orthorhombic ZnCdPBr in #33 by r2SCAN => unit cell volume 420.5 Å³, number of formula units Z 4, volume per atom 26.28 Å³
Au4BrCl3 in Amm2 by PBEsol => unit cell volume 439.7 Å³, number of formula units Z 2